DFT results

Formula, Space group, Case, Functional, Remark, Result
ZnPtPuO6, "P-31c, trigonal", -, HSE06 hybrid DFT, -, theoretical band gap 2.12 eV
ordered BeCd0.5Zn0.5O2, "P3m1, trigonal", -, r2SCAN meta-GGA, -, formation energy -1.94 eV per atom
Zr2Ni6Al, P-3m1, -, r2SCAN meta-GGA, -, formation energy -0.44 eV per atom
Hf2AlSi2, "Immm, orthorhombic", -, HSE06 hybrid DFT, doubtful: it includes the strain energy of another functional's geometry, formation energy -0.69 eV per atom
TaVC, "P3m1, trigonal", -, r2SCAN meta-GGA, -, formation energy -0.58 eV per atom
Tl2PbVO4, "Pnma, orthorhombic", -, r2SCAN+U, -, shear modulus 14 GPa; Young's modulus 31 GPa
amorphous Nb67Ti20Pb13 oxide, -, -, r2SCAN meta-GGA, a learned potential made the glass, static dielectric constant 22.654
Hf2C, "P-3m1, trigonal", -, r2SCAN meta-GGA, -, interband ε2 (0.5 eV) 25; interband ε2 (0.75 eV) 28; interband ε2 (1 eV) 25; interband ε2 (1.25 eV) 16; interband ε2 (1.5 eV) 9.9; interband ε2 (2 eV) 12
Ti4Ir2Co, "R-3m, rhombohedral", "neutral Ti vacancy (7-fold site), 28-atom supercell", DFT (PBEsol), doubtful, net spin moment of the cell 0.000 μB
Mg4PdGa, "I422, tetragonal", -, r2SCAN meta-GGA, -, field gradient Vzz (Mg) -1.27 ×10²¹ V/m²; field gradient's asymmetry (Mg) 0.89; quadrupole coupling size (Mg) 6.11 MHz; highest NQR line (Mg) 1.65 MHz; field gradient Vzz (Pd) -3.11 ×10²¹ V/m²; field gradient's asymmetry (Pd) 0.00
Sr8Sc, "I4/mmm, tetragonal", -, r2SCAN meta-GGA, -, theoretical band gap 0.00 eV
Ba2Si3O8 (dibarium trisilicate), "P21/c, monoclinic", "K-on-Ba substitution, 4e site (0.08, 0.23, 0.11)", DD-RSH-CAM, further charges may be stable, transition level above valence band (0/-1) 2.73 eV; transition level below conduction band (0/-1) 6.02 eV
C16H15N3S2, "P-1, triclinic", -, r2SCAN+SOC, -, valence spin splitting 0.00 meV; valence spin splitting coefficient α 0.00 eV Å; conduction spin splitting 0.00 meV; conduction spin splitting coefficient α 0.00 eV Å
Zn2GaO2N, Cmc21, N on O's site, r2SCAN with HSE06 band edges, -, transition level above valence band (0/-1) 1.34 eV; transition level below conduction band (0/-1) 1.30 eV
Cs2RaP2O6, "R-3m, rhombohedral", -, r2SCAN meta-GGA, -, field gradient Vzz (Cs) 9.33 ×10²¹ V/m²; field gradient's asymmetry (Cs) 0.00; quadrupole coupling size (Cs) 0.774 MHz; highest NQR line (Cs) 0.166 MHz; field gradient Vzz (Ra) 2.72 ×10²¹ V/m²; field gradient's asymmetry (Ra) 0.00
ordered Si0.5Ge0.5S2, "P1, triclinic", -, MACE-MPA-0 (machine-learned potential), -, shear modulus (Hill average) 15.47 GPa; Young's modulus (Hill average) 37.85 GPa; highest zone-centre vibration of the computed cell 484.1 cm⁻¹; energy relative to the I-4 order 2.254 meV/atom; Poisson's ratio (Hill average) 0.223; longitudinal speed of sound in a polycrystal 4.084 km/s